DFT results

Ge₂SiSn₃ in I4̄m2 by DFT-PBEsol => conventional cell volume (12 atoms) 336.4 Å³, volume per atom 28.03 Å³
ThHf2N4 in Cmcm by DFT-r2SCAN => conventional cell volume (28 atoms) 372.1 Å³, volume per atom 13.29 Å³
As₄Hg₂PbSn in I4̄2m by DFT-PBEsol => conventional cell volume (16 atoms) 462.4 Å³
B2 AgMg by DFT (LDA) => conventional cell volume 34.00 Å³, number of atoms in the cell 2
CsFrH₂Pt in P4/nmm by DFT-r2SCAN => conventional cell volume (Z = 2) 271.0 Å³
chalcopyrite silver gallium telluride by DFT-HSE06 => conventional cell volume (16 atoms) 493.5 Å³
AlCuGa in F4̄3m by DFT-PBE => conventional cell volume (Z = 4) 195.5 Å³
AgCu₃ in Pmmm by PET-OMat-S (machine-learned potential) => conventional cell volume 53.40 Å³, number of atoms in the cell 4, volume per atom 13.35 Å³
Al₂InP₃ in P3m1 by GFN1-xTB (tight binding) => conventional cell volume (Z = 1) 138.6 Å³
CuSbC2O6 in R-3 by DFT-PBEsol => conventional cell volume (hexagonal axes, Z = 3) 331.7 Å³
B₂Fe₅Si in I4/mcm by DFT-PBEsol => conventional cell volume 298.9 Å³, number of atoms in the cell 32
AsIr in Pnma by DFT-r2SCAN => conventional cell volume 128.0 Å³, number of formula units Z 4, volume per atom 16.00 Å³
tritin tetroxide (Sn₃O₄) in P4₂/mbc by DFT-r2SCAN => conventional cell volume 468.7 Å³, number of atoms in the cell 28
bismuth monotelluride (BiTe) in P6₃/mmc by PBE+D3(BJ) => conventional cell volume 161.8 Å³, number of formula units Z 2, volume per atom 40.45 Å³
Al₂Sc in Cmmm by DFT-r2SCAN => conventional cell volume 216.4 Å³, number of formula units Z 4
beta-hafnium nitride iodide by r2SCAN+D4 => conventional cell volume (hexagonal axes) 376.2 Å³, number of atoms in the cell 18